Simulation summary

Task: estimate the PBEsol result for orthorhombic Ag₂BaGe₂ in Fmmm.
Answer: conventional cell volume 442.3 Å³ and number of formula units Z 4

Q: What does r2SCAN give for tetragonal TaTiLa₂N₅ in P4mm?
A: The conventional cell volume is 127.4 Å³ and the number of formula units Z is 1.

Q: What does r2SCAN give for tetragonal HgMg₄LiSi in P4/mmm?
A: The conventional cell volume is 139.0 Å³ and the number of atoms in the cell is 7.

Q: What does r2SCAN+SOC give for rhombohedral Al₃AgZr₂ in R3̄m?
A: The conventional cell volume (hexagonal axes) is 321.0 Å³ and the number of formula units Z is 3.

Q: What does r2SCAN give for YIrGa2 in Cmcm?
A: The conventional cell volume is 292.2 Å³ and the number of formula units Z is 4.

Q: What does PBEsol give for tetragonal LaAsO₄ in I4₁/amd?
A: The conventional cell volume (24 atoms) is 356.9 Å³.

Task: estimate the PET-OMAD-S (machine-learned potential) result for orthorhombic BiAgSCl₂ in Cmcm.
Answer: conventional cell volume 465.0 Å³ and number of formula units Z 4

Q: What does PET-OMat-S (machine-learned potential) give for rhombohedral CdUO₄?
A: The conventional cell volume (hexagonal axes) is 233.4 Å³, the number of atoms in the cell is 18 and the volume per atom is 12.97 Å³.

Q: What does r2SCAN+rVV10 give for monoclinic Be₂Sr₂LiN₃ in C2/c?
A: The conventional cell volume (Z = 4) is 429.8 Å³.

Q: What does r2SCAN+rVV10 give for orthorhombic In₅As₃S₃ in Pmm2?
A: The conventional cell volume (11 atoms) is 307.8 Å³.

Q: What does optB86b-vdW give for Mg2LuAg in F-43m?
A: The conventional cell volume (16 atoms) is 337.2 Å³.

Q: What does PBEsol give for SrMgF4 in P21?
A: The conventional cell volume (Z = 12) is 951.8 Å³ and the volume per atom is 13.22 Å³.

Q: What does r2SCAN give for KTlW2O8 in C2/c?
A: The conventional cell volume (48 atoms) is 636.0 Å³.

Task: estimate the r2SCAN result for monoclinic Tb₃PmS₆ in P2₁/m.
Answer: conventional cell volume (Z = 2) 476.8 Å³

Task: estimate the MACE-MPA-0 (machine-learned potential) result for rhombohedral PbCd₃ in R3̄m.
Answer: conventional cell volume (hexagonal axes) 312.0 Å³ and number of formula units Z 3

Task: estimate the LDA+U result for Ti2CO2 in I-4m2.
Answer: conventional cell volume (Z = 2) 121.3 Å³

Q: What does rSCAN give for zincblende ZnO?
A: The conventional cell volume is 93.96 Å³ and the number of atoms in the cell is 8.

Task: estimate the PBE0 result for orthorhombic Al₆Ba₂O₁₁ in Pnnm.
Answer: conventional cell volume (Z = 4) 948.5 Å³

Task: estimate the HSE06 result for tetragonal CuLuS₂ in P4̄2₁m.
Answer: conventional cell volume (Z = 2) 157.7 Å³

Task: estimate the rev-vdW-DF2 result for ReAg2Cl6 in R-3.
Answer: conventional cell volume (hexagonal axes) 614.4 Å³, number of atoms in the cell 27 and volume per atom 22.76 Å³

Task: estimate the SevenNet-l3i5 (machine-learned potential) result for orthorhombic Pt₅Co₃Ti in Imm2.
Answer: conventional cell volume (Z = 2) 254.1 Å³

Task: estimate the LC-ωPBE result for tetragonal ZnCdMg₂Se₄ in I4̄2m.
Answer: conventional cell volume (16 atoms) 403.0 Å³ and volume per atom 25.19 Å³

Q: What does r2SCAN give for hexagonal Ca₂NI in P6₃/mmc?
A: The conventional cell volume (8 atoms) is 182.0 Å³.

Task: estimate the PBE result for cubic Co₂₀Nb₃C₆ in Fm3̄m.
Answer: conventional cell volume 1141 Å³ and number of atoms in the cell 116

Task: estimate the r2SCAN+rVV10 result for monoclinic CdPb₂O₂I₂ in C2/m.
Answer: conventional cell volume (Z = 2) 355.6 Å³ and volume per atom 25.40 Å³

Task: estimate the PBE result for hcp Hf in P63/mmc.
Answer: conventional cell volume (2 atoms) 45.07 Å³

Task: estimate the MACE-MPA-0 (machine-learned potential) result for orthorhombic ZrHfCo₄Ge₄ in Cmmm.
Answer: conventional cell volume 292.3 Å³ and number of atoms in the cell 20

Task: estimate the r2SCAN result for hexagonal PtSrAs in P6₃/mmc.
Answer: conventional cell volume (Z = 2) 142.3 Å³ and volume per atom 23.71 Å³

Task: estimate the r2SCAN+U result for tetragonal CrTmO₄ in I4₁/amd.
Answer: conventional cell volume 303.4 Å³ and number of formula units Z 4

Task: estimate the PET-OMAD-S (machine-learned potential) result for orthorhombic Sc₃Li₅ in Cmmm.
Answer: conventional cell volume 328.4 Å³, number of atoms in the cell 16 and volume per atom 20.53 Å³

Q: What does PBE give for RhGe in P63mc?
A: The conventional cell volume (4 atoms) is 82.76 Å³.

Q: What does r2SCAN+rVV10 give for monoclinic TcNa₂Br₆ in P2₁/c?
A: The conventional cell volume (18 atoms) is 488.0 Å³.